Computed values

[r2SCAN] TiZrC (R-3m): ΔHf = -0.7 eV per atom
[HSE06] (001) AlCa₃Sb₃ surface (Pnma, orthorhombic), terminated by Ca over CaSb, from the bulk band edges: surface EA = 2.0 eV
[r2SCAN+rVV10] Ge₃NaSbTe₅ (R3m, rhombohedral) (remark: with spin-orbit coupling): E_compound − E_competing phases = 34 meV per atom
[r2SCAN+SOC] Br₂CdS₂Sn₂ (C2/m, monoclinic): electronic band gap at the r2SCAN+SOC level = 1.98 eV
[DD-RSH-CAM+SOC] Lu₂O₂Te (P-3m1, trigonal), under biaxial strain of -1% in the (10-10) plane: theoretical Eg (direct) = 1.210 eV
[r2SCAN+rVV10] melt-quenched amorphous germanium-selenium (22 at.% Ge and 78 at.% Se) (remark: a learned potential made the glass; its conductivities tend to be high): κ_min (Cahill-Pohl, 300 K) = 0.24 W/m-K, high-temperature minimum thermal conductivity (Cahill model) = 0.24 W/m-K, speed of sound (longitudinal) = 2.03 km s⁻¹, transverse sound velocity = 1.10 km s⁻¹
[r2SCAN+rVV10] Cl₄Hg₂Tl (P1, triclinic): shortest Hg–Cl bond length = 2.40 Å, shortest Tl–Cl bond length = 3.07 Å
[r2SCAN] Co₃Ti₂ (I4/mmm, tetragonal): ratio of absorption cross-section to particle volume for a small sphere suspended in water at wavelengths of 400 to 700 nm = 8.1 μm²/μm³, ratio of absorption cross-section to particle volume for a small sphere suspended in water at wavelengths of 700 to 1350 nm = 5.1 μm²/μm³